Calculated properties

CdCrO3 (space group No. 2) was studied in r²SCAN+U, where its energy above hull equals 64 meV/atom and its density equals 6.19 g/cm³.
Within r²SCAN+rVV10, Rb2LiLuCl6 (space group Fm-3m) is found to have an energy above hull of 0.0 meV/atom, a cohesive energy of 4.04 eV/atom and a density of 3.59 g/cm³.
ordered NBr0.5Cl0.5 (space group No. 15) was studied in r²SCAN+rVV10, where its energy above hull equals 18 meV/atom, its cohesive energy equals 3.17 eV/atom and its density equals 2.33 g/cm³.
Mg10PtBi4 (space group No. 87) was studied in r²SCAN+rVV10, where its energy above hull equals 0.0 meV/atom, its cohesive energy equals 2.67 eV/atom, its density equals 5.33 g/cm³ and its formation energy with spin-orbit coupling equals -0.348 eV/atom.
CH3NH3F (space group No. 160) was studied in r²SCAN+rVV10, where its energy above hull equals 72 meV/atom, its cohesive energy equals 3.69 eV/atom and its density equals 1.16 g/cm³.
Within r²SCAN+U, SmCu3Fe4O12 (space group No. 204) (remark: 4f levels left out) is found to have an energy above hull of 28 meV/atom, a density of 6.23 g/cm³ and a net moment without 4f moments of 0.00 μB per formula unit.
Within r²SCAN+rVV10, LaYSe3 (space group No. 62) is found to have an energy above hull of 3 meV/atom, a cohesive energy of 5.62 eV/atom and a density of 5.89 g/cm³.
Within r²SCAN+U+rVV10, Cs6Co3Br14 (space group No. 1) is found to have an energy above hull of 104 meV/atom and a density of 3.99 g/cm³.
Rb2TcBr4Cl2 (space group I4/mmm) was studied in r²SCAN+rVV10, where its energy above hull equals 4 meV/atom, its cohesive energy equals 3.33 eV/atom and its density equals 4.08 g/cm³.
Within r²SCAN+rVV10, Tl5Nb2S4Br9 (space group No. 71) is found to have an energy above hull of 4 meV/atom, a cohesive energy of 3.53 eV/atom, a density of 5.96 g/cm³ and a formation energy with spin-orbit coupling of -0.933 eV/atom.
Within r²SCAN+rVV10, C21H36O8 (space group P1) is found to have an energy above hull of 114 meV/atom, a cohesive energy of 4.51 eV/atom and a density of 1.34 g/cm³.
SrYIO6 (space group No. 163) was studied in DFT-r2SCAN, where its energy above hull equals 21 meV/atom, its cohesive energy equals 4.77 eV/atom, its density equals 4.82 g/cm³ and its formation energy with spin-orbit coupling equals -2.069 eV/atom.
Within r²SCAN+U+rVV10, Tl2InCrBr6 (space group No. 14) is found to have an energy above hull of 49 meV/atom, a density of 5.65 g/cm³ and a formation energy with spin-orbit coupling of -0.872 eV/atom.
KLi6BiO6 (space group No. 166) was studied in DFT-r2SCAN, where its energy above hull equals 0.0 meV/atom, its cohesive energy equals 3.96 eV/atom, its density equals 4.32 g/cm³ and its formation energy with spin-orbit coupling equals -1.806 eV/atom.
Within r²SCAN+rVV10, C12H32CuLi2O18 (space group No. 1) is found to have an energy above hull of 178 meV/atom, a cohesive energy of 4.24 eV/atom and a density of 1.75 g/cm³.
C16H14O2 (space group No. 18) was studied in r²SCAN+rVV10, where its energy above hull equals 174 meV/atom, its cohesive energy equals 5.18 eV/atom and its density equals 1.36 g/cm³.
Within DFT-r2SCAN, US2O9 (space group No. 2) is found to have an energy above hull of 0.0 meV/atom, a cohesive energy of 5.05 eV/atom, a density of 4.31 g/cm³ and a formation energy with spin-orbit coupling of -1.972 eV/atom.
CsKAu2 (space group Amm2) was studied in DFT-r2SCAN, where its energy above hull equals 24 meV/atom, its cohesive energy equals 2.42 eV/atom, its density equals 6.41 g/cm³ and its formation energy with spin-orbit coupling equals -0.290 eV/atom.
Within DFT-r2SCAN, LiMgIrCl6 (space group No. 163) is found to have an energy above hull of 31 meV/atom, a cohesive energy of 3.50 eV/atom, a density of 3.81 g/cm³ and a formation energy with spin-orbit coupling of -1.481 eV/atom.
Within r²SCAN+rVV10, Tl3Pu2SbSe6 (space group C2/m) is found to have an energy above hull of 4 meV/atom, a cohesive energy of 3.84 eV/atom, a density of 7.99 g/cm³ and a formation energy with spin-orbit coupling of -1.003 eV/atom.
When K2TiSi6O15 (davanite, P-1) is measured, the density is 2.76 g/cm³. Within DFT-r2SCAN, K2TiSi6O15 (space group No. 4) is found to have an energy above hull of 0.0 meV/atom, a cohesive energy of 6.20 eV/atom and a density of 2.72 g/cm³.
C13H10AgF3N4O3S (space group No. 2) was studied in r²SCAN+rVV10, where its energy above hull equals 340 meV/atom, its cohesive energy equals 4.88 eV/atom and its density equals 2.07 g/cm³.
In experiments on PdO2 (rutile, P42/mnm), the density is 7.44 g/cm³ (powder, pycnometric). Within DFT-r2SCAN, PdO2 (space group No. 58) is found to have an energy above hull of 0.0 meV/atom, a cohesive energy of 3.71 eV/atom and a density of 7.33 g/cm³.
Cs2CdF4 (space group No. 139) was studied in DFT-r2SCAN, where its energy above hull equals 0.0 meV/atom, its cohesive energy equals 3.63 eV/atom and its density equals 5.10 g/cm³.